Simulation summary

La-Ni-In compound LaNi$_4$In$_6$ (I$\bar{4}$2m) by DFT (r2SCAN) → shear modulus 54.4 GPa, Young's modulus 137 GPa, Poisson ratio 0.26, density 8.20 g/cm³, hydrostatic bulk modulus 94.0 GPa, universal anisotropy index 0.27
Sr$_4$O$_3$F$_2$ (C2/m) by DFT (r2SCAN) → shear modulus 31.8 GPa, Young's modulus 82.5 GPa, Poisson ratio 0.30, density 4.25 g/cm³, hydrostatic bulk modulus 66.8 GPa, universal anisotropy index 0.64
ordered ZrGe$_{0.75}$Si$_{0.25}$ (Pm) by DFT (r2SCAN) → shear modulus 81.2 GPa, Young's modulus 203 GPa, Poisson ratio 0.25, density 6.85 g/cm³, hydrostatic bulk modulus 136 GPa, universal anisotropy index 0.55
Rh$_2$GdB$_2$C (I4/mmm) by DFT (r2SCAN) → shear modulus 58.8 GPa, Young's modulus 162 GPa, Poisson ratio 0.37, density 8.88 g/cm³, hydrostatic bulk modulus 211 GPa, universal anisotropy index 1.8
C10H10N2O2S (Cc) by r2SCAN+rVV10 → shear modulus 3.3 GPa, Young's modulus 9.0 GPa, Poisson ratio 0.37, density 1.48 g/cm³, hydrostatic bulk modulus 10.9 GPa, universal anisotropy index 5.6
Co5Ir2Ga (Cmmm) by DFT (r2SCAN) → shear modulus 78 GPa, Young's modulus 210 GPa
La2Ga2Te (R-3m) by r2SCAN+rVV10 → shear modulus 45.0 GPa, Young's modulus 110 GPa, Poisson ratio 0.22, density 6.54 g/cm³, hydrostatic bulk modulus 64.3 GPa, universal anisotropy index 1.0
yttrium silicide Y$_2$Si (P$\bar{6}$2m) by DFT (r2SCAN) → shear modulus 45.4 GPa, Young's modulus 112 GPa, Poisson ratio 0.23, density 4.48 g/cm³, hydrostatic bulk modulus 69.9 GPa, universal anisotropy index 0.20
YSbSe3 (Pnma) by r2SCAN+D4 → shear modulus 22 GPa, Young's modulus 55 GPa
chalcopyrite copper aluminum sulfide by DFT (r2SCAN) → shear modulus 38 GPa, Young's modulus 100 GPa
titanium vanadium indium carbide TiVInC (P6$_3$mc) by DFT-PBEsol → shear modulus 94 GPa, Young's modulus 230 GPa
Ti2Ta2NbC5 (R3m) by DFT (r2SCAN) → shear modulus 215 GPa, Young's modulus 521 GPa, Poisson ratio 0.21, density 9.41 g/cm³, hydrostatic bulk modulus 300 GPa, universal anisotropy index 0.06
Mn-Zn compound MnZn$_5$ (Cm) by DFT (r2SCAN) → shear modulus 39.7 GPa, Young's modulus 104 GPa, Poisson ratio 0.31, density 7.50 g/cm³, hydrostatic bulk modulus 89.1 GPa, universal anisotropy index 0.11
lithium mercury iodide LiHgI$_3$ (Cmc2$_1$) by r2SCAN+rVV10 → shear modulus 6.5 GPa, Young's modulus 16.9 GPa, Poisson ratio 0.31, density 5.63 g/cm³, hydrostatic bulk modulus 14.5 GPa, universal anisotropy index 2.2
tetragonal Fe2TmGe2 (I4/mmm) by DFT (r2SCAN) → shear modulus 56.5 GPa, Young's modulus 146 GPa, Poisson ratio 0.29, density 8.68 g/cm³, hydrostatic bulk modulus 117 GPa, universal anisotropy index 0.43
indium monotelluride-I by r2SCAN+rVV10 → shear modulus 15 GPa, Young's modulus 38 GPa